Calculated properties

Ba2Ir3O8 (C2/m) (gap: own, wavelength: 365, period: 100, width: 30, height: 150) was studied in Meep, on r²SCAN, where its wire-grid extinction ratio at 365 nm equals 7.2 dB and its wire-grid transmittance at 365 nm equals 81 %.

CrTiTaO6 (P-421m) was studied in Meep, on r²SCAN+U with the gap of HSE06, where its wire-grid extinction ratio at 365 nm equals 0.9 dB and its wire-grid transmittance at 365 nm equals 95 %.

ZnAl2 (P-3m1) (gap: HSE06, wavelength: 365, period: 100, width: 30, height: 300) was studied in Meep, on r²SCAN+D4, where its wire-grid extinction ratio at 365 nm equals 65.2 dB and its wire-grid transmittance at 365 nm equals 81 %.

ScIr3H (Pm-3m) was studied in Meep, on r²SCAN, where its wire-grid extinction ratio at 365 nm equals 43.8 dB and its wire-grid transmittance at 365 nm equals 63 %.

Within Meep, on r²SCAN, CaHfPt2 (P4/mmm) is found to have a wire-grid extinction ratio at 365 nm of 14.7 dB and a wire-grid transmittance at 365 nm of 66 %.